Simulation summary

| formula | symmetry | system | method | result |
|---|---|---|---|---|
| LiGe2MoO6 | C2/c | - | r²SCAN+U | electric field gradient (EFG) Vzz at lithium nuclei -0.20 ×10²¹ V/m²; EFG asymmetry parameter η at the Li site 0.41; absolute value of eQV_zz/h at the lithium nucleus 0.197 MHz; highest pure quadrupole resonance frequency of lithium 0.101 MHz; electric field gradient (EFG) Vzz at germanium nuclei -7.94 ×10²¹ V/m²; EFG asymmetry parameter η at the Ge site 0.19 |
| Zr2Al | I4/mcm | on the lattice of Zr2Si | HISS | DOS near EF (about ±0.2 eV) 0.661 states/eV per atom |
| ScTi2InC | P4/mmm, No. 123 | - | r²SCAN | number of 5p electrons per indium atom in filled states 2.7; indium 5p band centre (filled states only, Fermi level at zero) -2.26 eV; number of 2p electrons per carbon atom in filled states 3.5; carbon 2p band centre (filled states only, Fermi level at zero) -3.38 eV |
| KAg3Te2 | C2/m | (110) surface, 4.3 Å film | GGA-PBEsol | calculated band gap 1.86 eV |